Calculated properties

crystal  symmetry  case  functional  result
Ta2CoNiH4  Amm2  element: H  a learned potential, harmonic, at constant volume, on a structure that the potential relaxed and DFT didn't  lattice specific heat C_v at 298 K (harmonic phonons, ML potential) 101.6 J/(mol K)
I2InTl  Amm2  element: Tl  PBEsol, harmonic  ω_upper/ω_lower for the first phonon band gap (PBEsol, 1 if none) 1; E_ZPE from PBEsol phonons 10.0 meV per atom; S_vib (298 K, PBEsol) 243.2 J/(mol K); vibrational heat capacity at 298 K from PBEsol harmonic phonon calculations 99.2 J/(mol K); normalized first moment of the Tl partial phonon DOS (PBEsol) 39 cm⁻¹; DFT-PBEsol per-axis ⟨u²⟩^(1/2) of Tl at T = 298 K 0.192 Å